First-principles data

Crystal & Symmetry & Theory & Remark & Result \\
\hline
Zr6Ag3AlIn2 & Cmmm & r²SCAN & - & cell volume V (24 atoms) 488.2 Å³; volume per atom 20.34 Å³ \\
AgAu3Sc4O8 & R-3m & HSE & - & cell volume V (hexagonal axes, 48 atoms) 663.4 Å³ \\
Zn2CdS3 & Cmc2_1 & MACE-MPA-0 (machine-learned potential) & - & cell volume V (Z = 4) 528.4 Å³; volume per atom 22.02 Å³ \\
Pt2Co3Ni2Al7 & P2/m & r²SCAN & - & cell volume V (Z = 1) 174.5 Å³; volume per atom 12.46 Å³ \\
Ag2BaS2 & P-3m1 & r2SCAN+rVV10 & - & cell volume V 118.2 Å³; number of formula units Z 1 \\
zinc-blende InSb & F-43m & r²SCAN & - & cell volume V (Z = 4) 281.7 Å³ \\
Cs2NaLiMn2Te4 & C222 & PET-OMat-S (machine-learned potential) & not the ground state & cell volume V 697.7 Å³; number of formula units Z 2; volume per atom 34.88 Å³ \\
BeAl6As4Se4 & F-43m & r2SCAN+rVV10 & - & cell volume V (60 atoms) 1352 Å³; volume per atom 22.53 Å³ \\
MgPdZn2 & F-43m & r²SCAN & - & cell volume V (Z = 4) 238.9 Å³; volume per atom 14.93 Å³ \\
MgHf3OsRh3 & P4/nmm & GGA-PBE & - & cell volume V (Z = 2) 270.2 Å³ \\
CaPtN & P4/mmm & GGA-PBEsol & - & cell volume V (Z = 1) 48.52 Å³ \\
MoW3Ir2Cu2 & C222 & r²SCAN & - & cell volume V 229.2 Å³; number of atoms in the cell 16 \\